Formula	Space group	Theory	Remark	Result
orthorhombic PbGe$_5$SiC	Pmm2, orthorhombic	GFN1-xTB (tight binding)	-	volume of the unit cell 180.3 Å³; number of atoms in the cell 8
LaGaSi	Pmmm	r²SCAN+SOC	-	cell volume 135.0 Å³; number of formula units Z 2
orthorhombic Rb$_4$KI$_5$	Immm, orthorhombic	DFT (PBEsol)	-	volume of the conventional unit cell 950.8 Å³; number of formula units Z 2
tetragonal HfWO$_4$	I-4m2, tetragonal	PET-OMat-S (machine-learned potential)	doubtful: it relaxed to a cell whose proportions differ from the given one's by over 8%	cell volume 167.7 Å³; number of formula units Z 2
triclinic ordered CdS$_{0.5}$Se$_{0.5}$	P1, triclinic	DFT (r2SCAN)	-	cell volume V (8 atoms) 217.2 Å³; volume per atom 27.15 Å³
tetragonal FeCoNi$_8$	P4/m, tetragonal	EAM (force field)	-	unit cell volume (10 atoms) 109.9 Å³; volume per atom 10.99 Å³
cubic perovskite CaSnO3	Pm-3m	DFT (PBEsol)	-	unit cell volume 65.30 Å³; number of atoms in the cell 5; volume per atom 13.06 Å³
tetragonal Ba$_2$Ca$_2$Ag$_4$Te$_3$SF$_4$	I4mm, tetragonal	SevenNet-l3i5 (machine-learned potential)	-	unit-cell volume (32 atoms) 729.2 Å³
cubic Ag$_7$Cd	Fm-3m, cubic	DFT (r2SCAN)	-	unit cell volume (32 atoms) 563.8 Å³
hexagonal LiLaBi	P6$_3$/mmc, hexagonal	r²SCAN+rVV10	-	volume of the conventional unit cell (6 atoms) 161.4 Å³
rhombohedral disilicon tritelluride (Si$_2$Te$_3$)	R-3m, rhombohedral	vdW-DF-cx	-	conventional cell volume (hexagonal axes, Z = 3) 383.0 Å³
cubic Cs$_2$ThUS$_6$	Fm-3m, cubic	r²SCAN+rVV10	-	unit cell volume (Z = 4) 1192 Å³
ScZrRuCu	P4mm	MACE-MPA-0 (machine-learned potential)	-	cell volume 69.21 Å³; number of formula units Z 1
monoclinic BeCdSi$_2$As$_4$	Pc, monoclinic	r²SCAN+rVV10	-	unit cell volume 338.4 Å³; number of formula units Z 2
zinc-blende SnGe	-	DFT (PBE)	-	unit cell volume 244.6 Å³; number of formula units Z 4; volume per atom 30.58 Å³
Hf4C3N	R-3m	DFT (r2SCAN)	-	unit cell volume (hexagonal axes) 294.7 Å³; number of formula units Z 3
KNiGa8	Fm-3m	DFT (r2SCAN)	-	cell volume V (40 atoms) 808.8 Å³
MnCo2PdNi4	Pmmm	DFT (PBEsol)	-	conventional cell volume (8 atoms) 89.21 Å³
PdAg7	Fm-3m	DFT (LDA)	-	conventional cell volume 504.0 Å³; number of atoms in the cell 32
hexagonal TaMoN$_2$	P-6, hexagonal	PET-OMat-S (machine-learned potential)	-	conventional cell volume 134.0 Å³; number of formula units Z 3
monoclinic PdCu$_2$	C2/m, monoclinic	DFT (LDA)	-	unit cell volume 144.4 Å³; number of atoms in the cell 12
orthorhombic SrAgGe	Pnma, orthorhombic	DFT (PBE)	-	volume of the unit cell (Z = 4) 295.3 Å³
orthorhombic RbNbB$_2$O$_6$	Pna2$_1$, orthorhombic	DFT (r2SCAN)	-	unit-cell volume (Z = 4) 551.6 Å³; volume per atom 13.79 Å³
tetragonal HgAs$_2$	I4$_1$22, tetragonal	r²SCAN+rVV10	-	conventional cell volume (Z = 4) 304.0 Å³; volume per atom 25.33 Å³